LiAg2Br3 (space group Cc) by r2SCAN + SOC => r2SCAN+SOC band gap 2.31 eV
RbNaTl2Br4 (space group P2/m) by r2SCAN + SOC => r2SCAN+SOC band gap 3.03 eV
Hf2N2Se (space group P63/mmc) by r2SCAN + SOC => r2SCAN+SOC band gap 0.91 eV
half-Heusler LuPtSb (space group F-43m) by r2SCAN + SOC => r2SCAN+SOC band gap 0.00 eV
CaN2I2 (space group C2/m) by r2SCAN + SOC => r2SCAN+SOC band gap 3.90 eV
C14H12ClIN2O3 (space group P-1) by r2SCAN + SOC => r2SCAN+SOC band gap 3.23 eV
K3AcSb2O6 (space group P-3m1) by r2SCAN + SOC => r2SCAN+SOC band gap 3.43 eV
Cs2Li4BiSb (space group Pmm2) by r2SCAN + SOC => r2SCAN+SOC band gap 0.86 eV
Rb2CeZn3F12 (space group R-3m) by r2SCAN + SOC => r2SCAN+SOC band gap 0.41 eV
Nb2AsS10 (space group P21212) by r2SCAN + SOC => r2SCAN+SOC band gap 1.14 eV
Ba2TaN3 (space group C2/c) by r2SCAN + SOC => r2SCAN+SOC band gap 2.37 eV
RbPdPaS3 (space group Cmcm) by r2SCAN + SOC => r2SCAN+SOC band gap 0.56 eV